MACE-MPA-0 (machine-learned potential) predicts that EuYRu4Al6 [P6/mmm] has a conventional cell volume (Z = 1) of 210.5 Å³.
PET-OMat-S (machine-learned potential) gives LuSc3Os8 [P3m1] a unit-cell volume of 204.5 Å³ and a number of formula units Z of 1.
r2SCAN gives ZrCrPd14 [P4/mmm] a volume of the unit cell of 242.9 Å³ and a number of formula units Z of 1.
r2SCAN predicts that Sr2SnAs2 [Immm] has a conventional cell volume of 278.9 Å³, a number of formula units Z of 2 and a volume per atom of 27.89 Å³.
PET-OMat-S (machine-learned potential) predicts that SrNiCuSi [R3m] has a volume of the unit cell (hexagonal axes, Z = 3) of 229.8 Å³.
PET-MAD-S 1.6 (machine-learned potential) predicts that Tl3AsSe3 [R3m] has a cell volume V (hexagonal axes, 21 atoms) of 640.0 Å³.
r2SCAN gives Ba3SrRhO6 [R-3c] a unit cell volume (hexagonal axes) of 1102 Å³ and a number of formula units Z of 6.
SevenNet-l3i5 (machine-learned potential) gives ScSbNi2O6 [R3] (remark: not the ground state) a volume of the unit cell (hexagonal axes) of 336.1 Å³ and a number of atoms in the cell of 30.
PBEsol gives Ta8Pd [I4/mmm] a cell volume of 311.2 Å³ and a number of atoms in the cell of 18.
r2SCAN predicts that Zn2Si2As3P [C2] has a unit cell volume (16 atoms) of 332.5 Å³.
r²SCAN+U+rVV10 predicts that CsY5CoI8 [P4/m] has a cell volume (Z = 1) of 542.8 Å³.
HSE06+D3 predicts that In2Ga4SeS5 [Cm] has a unit cell volume of 580.6 Å³ and a number of atoms in the cell of 24.
PET-MAD-S 1.6 (machine-learned potential) gives K4TaNb3S12 [R3m] a volume of the unit cell (hexagonal axes, 60 atoms) of 1417 Å³.
r2SCAN gives RhCu2Au [P4/mmm] a unit cell volume of 54.68 Å³, a number of formula units Z of 1 and a volume per atom of 13.67 Å³.
r2SCAN gives TaPtAl [F-43m] a volume of the conventional unit cell of 219.7 Å³, a number of formula units Z of 4 and a volume per atom of 18.31 Å³.
PET-OMat-S (machine-learned potential) gives Mn2Fe2HfZrSi4 [C222] a unit cell volume (20 atoms) of 281.5 Å³.
BEEF-vdW predicts that Au5Zn [P2/m] has a unit cell volume (Z = 1) of 108.4 Å³.
HSE06 predicts that InAl3PSb3 [R3m] has a unit cell volume (hexagonal axes) of 675.6 Å³ and a number of formula units Z of 3.
PBEsol gives SrCd4Mg [P4/mmm] a unit cell volume of 143.2 Å³ and a number of atoms in the cell of 6.
r²SCAN+rVV10 gives Sr8AsP3Br4 [R-3m] a cell volume (hexagonal axes) of 1518 Å³, a number of atoms in the cell of 48 and a volume per atom of 31.63 Å³.
PBE predicts that YSeH [P-6m2] has a unit cell volume (3 atoms) of 50.11 Å³.
PBEsol predicts that LiYSe2 [R3m] has a cell volume (hexagonal axes) of 279.2 Å³, a number of atoms in the cell of 12 and a volume per atom of 23.27 Å³.
r²SCAN+rVV10 predicts that Ta4WReTe2 [P4mm] has a cell volume V of 157.1 Å³, a number of atoms in the cell of 8 and a volume per atom of 19.64 Å³.
MACE-MPA-0 (machine-learned potential) gives PbSnO3 [P4/mbm] a unit cell volume of 139.5 Å³ and a number of formula units Z of 2.